tetragonal calcium tungsten oxide by DFT (r2SCAN) -> elastic constant (C16) -18.5 GPa
monoclinic AgZnInTe3 (space group Cm, No. 8) by a fit to the RPA's screening (on r2SCAN's bands) -> inverse range of the screening 1.15 Å⁻¹
SrNi2TeO6 (space group R3) by r2SCAN+U -> distance to the next valence band of its spin 0.00 eV
CuMg2AlSe4 (space group I-42m) by DFT (r2SCAN) -> nearest neighbours (Al–Se) 2.40 Å, nearest neighbours (Cu–Se) 2.46 Å, nearest neighbours (Mg–Se) 2.56 Å
monoclinic Rb2MgPd2O6 (space group C2/m, No. 12) by DFT (r2SCAN) -> hole mass (at 2° from a) 1.5 m_e, hole mass (along b) 1.9 m_e, hole mass (at 2° from the normal to the ab plane) 9.7 m_e
corundum aluminum oxide, interstitial fluorine (F_i) diffusion, +1 charge state by RPA+ on HSE06's orbitals (remark: At the highest saddle the closed shell isn't the lowest electronic state; The program warned of gap_may_close; this method missed its lab check) -> migration barrier (within the (0 0 1) plane) 2.37 eV
monoclinic Y5Te8 (space group C2/m, No. 12) by r2SCAN+rVV10 -> states at the Fermi level per eV per atom of its element (Y 4d) 0.097, states at the Fermi level per eV per atom of its element (Te 5s) 0.004, states at the Fermi level per eV per atom of its element (Te 5p) 0.58
monoclinic C6H8O4Zn (space group P2/c, No. 13) by r2SCAN+rVV10 -> mean Bader charge (Zn) 1.39 e, mean Bader charge (H) 0.03 e, mean Bader charge (C) 0.56 e, mean Bader charge (O) -1.26 e